Computed values

compound, space group, case, method, remark, energy referenced to the solution from a ferromagnetic initial guess [meV per Mn atom]
Ca3 Mn2 N4, C2/m, antiferromagnetic order between adjacent (010) planes, DFT-r2SCAN, doubtful: it includes the strain energy of another functional's geometry, -234.7